Calculated properties

(NH4)2B4O7 (space group Fdd2) / r²SCAN+rVV10 / conventional cell volume (168 atoms): 1406 Å³
orthorhombic LiScSiO$_4$ (space group Pnma) / DFT-HSE06 / conventional cell volume: 299.3 Å³ / number of formula units Z: 4
cubic Zr$_6$AuSn (space group Pm$\bar{3}$) / N12 / conventional cell volume (8 atoms): 168.3 Å³
orthorhombic Al$_2$Sn$_2$SeS$_3$ (space group Fmm2) / TM / conventional cell volume: 752.4 Å³ / number of formula units Z: 4
monoclinic In$_4$O$_5$Te (space group C2/m) / DFT-PBEsol / conventional cell volume (20 atoms): 341.4 Å³
orthorhombic Hf$_4$Zr$_4$In$_3$ (space group Immm) / DFT-r2SCAN / conventional cell volume (22 atoms): 492.4 Å³
perovskite LuGaO3 (space group Pnma) / r²SCAN+rVV10 / conventional cell volume: 211.4 Å³ / number of formula units Z: 4
tetragonal BaSrCa$_4$P$_2$As$_2$ (space group I4mm) / PBEsol+D3(BJ) / conventional cell volume: 651.8 Å³ / number of formula units Z: 2
IrBiP (space group P21/c) / DFT-PBEsol / conventional cell volume: 235.3 Å³ / number of atoms in the cell: 12
tetragonal Mn$_2$CoFe (space group P4/mmm) / DFT (LDA) / conventional cell volume: 41.87 Å³ / number of formula units Z: 1 / volume per atom: 10.47 Å³
rhombohedral Mn$_4$V$_3$PbO$_{12}$ (space group R$\bar{3}$) / PBE+U / conventional cell volume (hexagonal axes, Z = 3): 660.6 Å³
monoclinic lanthanum diarsenide (space group P2$_1$/c) / DFT-PBEsol / conventional cell volume: 290.4 Å³ / number of formula units Z: 4
Na5Mn4FeO10 (space group R-3m) / PBE+U / conventional cell volume (hexagonal axes, 60 atoms): 672.6 Å³
monoclinic Ba$_2$SrPbTe$_3$S (space group Pm) / PET-MAD-S 1.6 (machine-learned potential) / conventional cell volume: 299.4 Å³ / number of atoms in the cell: 8 / volume per atom: 37.43 Å³
orthorhombic Cs$_2$ZnF$_4$ (space group Pnma) / DFT-r2SCAN / conventional cell volume: 605.1 Å³ / number of formula units Z: 4 / volume per atom: 21.61 Å³
tetragonal TiRh$_2$Sn (space group I4/mmm) / MS1 / conventional cell volume (Z = 2): 123.3 Å³
rhombohedral Zr$_5$Al$_2$B$_3$ (space group R$\bar{3}$m) / PET-OMat-S (machine-learned potential) / conventional cell volume (hexagonal axes, Z = 3): 536.5 Å³
tetragonal Ta$_4$WRu$_3$ (space group P4/mmm) / MACE-MPA-0 (machine-learned potential) / conventional cell volume: 130.4 Å³ / number of atoms in the cell: 8
tetragonal GaAl$_2$PAs$_2$ (space group I$\bar{4}$m2) / DFT-r2SCAN / conventional cell volume: 264.1 Å³ / number of formula units Z: 2
rhombohedral TlBO$_3$ (space group R$\bar{3}$c) / DFT-r2SCAN / conventional cell volume (hexagonal axes, Z = 6): 345.9 Å³
orthorhombic TiNb$_4$Mo$_3$ (space group Pmmm) / revTPSS / conventional cell volume (8 atoms): 132.6 Å³ / volume per atom: 16.58 Å³
tetragonal CeNiRh$_2$B (space group P4mm) / DFT-r2SCAN / conventional cell volume (Z = 1): 71.05 Å³
trigonal YScAu$_2$Ge$_2$ (space group P3m1) / DFT-HSE06 / conventional cell volume (6 atoms): 118.2 Å³
CsCl-type rhodium aluminide / AM05 / conventional cell volume: 26.21 Å³ / number of formula units Z: 1 / volume per atom: 13.10 Å³
monoclinic Ru$_4$PdNi$_3$Si$_4$ (space group Pm) / DFT-r2SCAN / conventional cell volume: 148.6 Å³ / number of atoms in the cell: 12
LiYF4 (space group I41/a) / DFT-PBEsol / conventional cell volume (Z = 4): 284.2 Å³
BaYAuTe2S (space group Cmcm) / r²SCAN+rVV10 / conventional cell volume (24 atoms): 686.9 Å³ / volume per atom: 28.62 Å³
monoclinic NaLaMgTeO$_6$ (space group Pc) / DFT-r2SCAN / conventional cell volume (20 atoms): 240.6 Å³ / volume per atom: 12.03 Å³
Cu2NiO3 (space group C2/m) / r²SCAN+U / conventional cell volume: 116.4 Å³ / number of atoms in the cell: 12
tetragonal Cd$_4$Bi$_2$O (space group I4/mmm) / DFT (LDA) / conventional cell volume: 312.2 Å³ / number of formula units Z: 2
rhombohedral CsOsCl$_6$ (space group R$\bar{3}$m) / r²SCAN+rVV10 / conventional cell volume (hexagonal axes): 679.4 Å³ / number of atoms in the cell: 24
Sr2GaSn (space group P21/m) / DFT-r2SCAN / conventional cell volume: 263.9 Å³ / number of atoms in the cell: 8